At the HSE06 hybrid DFT level, Al on Mg's site in Mg2NF (I41/amd) shows a transition level above valence band (+1/0) of 3.56 eV and a transition level below conduction band (+1/0) of 0.04 eV.

At the r2SCAN+rVV10 level, monoclinic Sr2PbI6 (No. 12) shows an electron mass (along b) of 0.28 m_e, an electron mass (at 3° from the normal to the ab plane) of 2.3 m_e and an electron mass (at 3° from a) of 17 m_e.

At the r2SCAN meta-GGA level, the Mössbauer hyperfine parameters of 193Ir in orthorhombic Na2CdIrF8 (No. 65) shows an isomer shift against Ir metal (Ir) of -1.62 mm/s.

According to r2SCAN meta-GGA, Ca3InGa2 (P4/mmm) has a mean Bader basin volume (Ca) of 15.1 Å³, a mean Bader basin volume (In) of 39.4 Å³ and a mean Bader basin volume (Ga) of 34.4 Å³.

At the r2SCAN meta-GGA level, hexagonal RbLiBeF4 (No. 173) shows a volume of 14.3 Å³ per atom.

At the r2SCAN meta-GGA level, trigonal BaRuSbO6 (No. 149) (temp. 600 K) shows a lattice thermal conductivity within one 100 nm grain (a) of 3.4 W/(m K), a lattice thermal conductivity within one 100 nm grain (b) of 3.4 W/(m K) and a lattice thermal conductivity within one 100 nm grain (c) of 1.4 W/(m K).

At the MACE-MPA-0 (machine-learned potential) level, tetragonal scandium niobate (ScNbO4) (No. 88) shows a volume of 11.4 Å³ per atom.

According to dielectric-dependent PBE0, amorphous Y0.8Zr0.2O1.16N0.29 on a 4H-SiC substrate (remark: a learned potential made the glass) has a calculated insulator gap of 3.992 eV.

According to r2SCAN+rVV10, monoclinic ordered Dy5Se5.5S1.5 (No. 10) has a highest plasma frequency of 3.28 eV and a ratio of the highest to the middle plasma frequency of 2.8.

According to r2SCAN meta-GGA, La7Rh5 (C2/m) has a volume of 27.7 Å³ per atom.

According to r2SCAN meta-GGA, SrAu4Al2 (I4/mmm) has a mean Bader basin volume (Sr) of 16.2 Å³, a mean Bader basin volume (Au) of 24.1 Å³ and a mean Bader basin volume (Al) of 10.3 Å³.

According to r2SCAN meta-GGA, SrPt(BO3)2 (R-3) has a mean phonon frequency (Sr) of 135 cm-1, a mean phonon frequency (Pt) of 201 cm-1, a mean phonon frequency (B) of 890 cm-1 and a mean phonon frequency (O) of 526 cm-1.